Computed values

* Hg2AgBSe4 (I-4, tetragonal): optB88-vdW cell volume (Z = 2) 401.9 Å³, volume per atom 25.12 Å³
* MnCo (P-6m2, hexagonal): DFT (PBE) (remark: doubtful) cell volume (2 atoms) 20.80 Å³, volume per atom 10.40 Å³
* Pd12RhCo2 (C2/m, monoclinic): r2SCAN meta-GGA cell volume (Z = 2) 433.2 Å³
* Ga2IrLa (Cmcm, orthorhombic): rev-vdW-DF2 cell volume 338.1 Å³, number of atoms in the cell 16